Crystal & Functional & Remark & Resistivity ρ at room temperature (Kubo-Greenwood) [μΩ-cm] \\
\hline
amorphous Ni48B29P23 & r²SCAN & a learned potential made the glass & 210 \\